r²SCAN predicts that La2Mg3Al (R-3m) has a crystallographic density D_x of 3.95 g/cm³, a formation energy with respect to competing phases of 14 meV per atom, a cohesive energy (E_coh) of 3.01 eV/atom and an electronic density of states at the Fermi level N(E_F) of 0.66 per eV per atom. PBEsol predicts that WCu2Pt (#123) has a Debye temperature Θ_D from the average sound velocity of 215.6 K.